First-principles data

Compound  Symmetry  Case  Method  Remark  Result
tetragonal InBi  P4/nmm  (100)-oriented surface, terminated by a half layer of InBi, with InBi beneath  r2SCAN+rVV10  -  surface formation energy 0.62 J/m2
trigonal Ti9C4O2  P-3c1  -  DFT (r2SCAN)  the magnetic order is undecided  net magnetization 0.05 Bohr magnetons per atom
trigonal HfNbZnC  P-3m1  -  DFT (r2SCAN)  -  density of states within about 0.2 eV of the Fermi energy 0.574 states/eV per atom
Sc2SnGe  P21/m  -  DFT (r2SCAN)  -  unscreened Drude plasma frequency ħω_p 3.60 eV; lowest principal unscreened plasma frequency 2.04 eV; position of the lowest plasmon resonance 15.09 eV; opaque-surface solar absorptance α_sol 51 %; T_vis of a 10 nm film 29 %; hyperbolic window width 0.00 eV